First-principles data

r²SCAN gives Bi2CoHf6 (space group P-62m, No. 189) a Fermi-level density of states of 0.55 per eV per atom. r²SCAN predicts that ZnAg2La5 (space group I4/mcm, No. 140) has a Fermi-level density of states of 1.18 per eV per atom.